First-principles data

[GGA-PBEsol] Pt2CuZn (Pmm2, #25): unit-cell volume (Z = 1) = 55.04 Å³
[r²SCAN] Bi2MgZrO6 (R3, #146): unit-cell volume (hexagonal axes) = 410.7 Å³, number of formula units Z = 3
[r2SCAN+SOC] Sr3Li2AuSn3 (R32, #155): unit-cell volume (hexagonal axes) = 747.5 Å³, number of formula units Z = 3, volume per atom = 27.69 Å³
[PBEsol+SOC] CuSbSe2 (R-3m, #166): unit-cell volume (hexagonal axes, 12 atoms) = 246.5 Å³
[GGA-PBEsol] SnSb3 (R-3m, #166): unit-cell volume (hexagonal axes, Z = 6) = 696.7 Å³, volume per atom = 29.03 Å³
[r2SCAN+rVV10] MgPbAt4 (C2/m, #12): unit-cell volume = 496.4 Å³, number of atoms in the cell = 12
[GGA-PBEsol] Ca2Mg3Cu2 (C2/m, #12): unit-cell volume (Z = 2) = 309.2 Å³
[r²SCAN] Mg6Ni5Rh (Cmmm): unit-cell volume (Z = 2) = 332.2 Å³